Calculated properties

monoclinic GaLa2NiO6 [P21/c, No. 14]
functional: r²SCAN+U
electron effective mass in a direction tilted 11 degrees from the perpendicular to the ab plane: 0.96 mₑ
electron effective mass along b: 1.9 mₑ
electron effective mass in a direction tilted 11 degrees from the a axis: 6.4 mₑ

tetragonal GdSb2YZr2 [I4mm, No. 107]
functional: r²SCAN+rVV10
net spin moment: 0.00 μB per atom